First-principles data

[r²SCAN+U] Ca1 La1 Mn1 O6 Ti1 (Pc): stiffness matrix element C11 = 296 GPa, stiffness matrix element C12 = 133 GPa, stiffness matrix element C13 = 117 GPa, stiffness matrix element C22 = 256 GPa, stiffness matrix element C23 = 96.0 GPa, stiffness matrix element C33 = 340 GPa
[r²SCAN] Co5 Pt1 (Cm): on-site magnetic moment m_Pt = 0.40 μB